Calculations on TlAg3F7 (Cm) with r2SCAN yield a net moment of 1.00 μB/formula unit.

With PBEsol, we obtain for Ni5Cu (P4/mmm) a magnetic moment of 2.74 μB per formula unit.

With PBEsol, we obtain for Fe4Pd (I4/mmm) (remark: other calculations of this phase find no net moment) a magnetic moment of 11.13 μB/formula unit.

With vdW-DF, we obtain for Ca2FeN2 (C2/m) (remark: not the ground state) a magnetic moment of 2.00 μB/formula unit.

Calculations on Li4CdN2 (Immm) with r2SCAN yield a total magnetization of 0.00 μB per formula unit.

Calculations on Ni12GaSi3 (P4/mmm) with r2SCAN yield a total spin moment of 1.62 μB/formula unit.

With r2SCAN, we obtain for Cu2CdSe6 (Pnnm) a total spin moment of 0.00 μB per formula unit.

Calculations on NaNbN2 (I-42d) with r2SCAN yield a net moment per formula unit of 0.00 μB.